## PdSnTe (F-43m, no. 216)
AM05 results
volume of the unit cell (12 atoms): 286.5 Å³

## CaMg2VO4 (Cmmm, no. 65)
HSE06 hybrid DFT results
remark: not the ground state
conventional cell volume: 170.5 Å³
number of atoms in the cell: 16

## A15 V3Sn
r2SCAN+D4 results
volume of the conventional unit cell: 125.8 Å³
number of formula units Z: 2

## Ca7Zr(BO3)6 (R-3, no. 148)
r2SCAN meta-GGA results
unit cell volume (hexagonal axes, Z = 3): 1183 Å³

## Sr3Ca (Pm-3m, no. 221)
r2SCAN meta-GGA results
unit cell volume: 212.9 Å³
number of formula units Z: 1

## Rh3PtAl4 (P4/mmm, no. 123)
r2SCAN meta-GGA results
cell volume: 108.2 Å³
number of atoms in the cell: 8
volume per atom: 13.52 Å³

## SrTiN2 (P4/nmm, no. 129)
r2SCAN meta-GGA results
volume of the unit cell: 115.9 Å³
number of formula units Z: 2
volume per atom: 14.49 Å³

## HfNF (Fmmm)
r2SCAN meta-GGA results
volume of the unit cell (24 atoms): 320.4 Å³

## Mn3Co4Sn (P4/mmm, no. 123)
DFT (PBEsol) results
conventional cell volume (8 atoms): 96.08 Å³

## CaPaP2 (I41/amd, no. 141)
r2SCAN meta-GGA results
volume of the conventional unit cell (Z = 4): 374.1 Å³

## Fe3Co4Ni5 (Pmm2, no. 25)
PET-OMat-S (machine-learned potential) results
unit cell volume: 131.8 Å³
number of formula units Z: 1

## MgLa2Y (P4mm, no. 99)
r2SCAN meta-GGA results
cell volume V: 131.3 Å³
number of atoms in the cell: 4
volume per atom: 32.81 Å³